* L12 Pd$_3$V, substitutional Pt on the Pd site, substituted fraction x = 1/24: SevenNet-0 (machine-learned potential) substitution energy -0.37 eV
* LaCoAl6 (space group P4/mmm), Ga substituting for Al (5-fold site), 1 in 24: PBEsol substitution energy -0.58 eV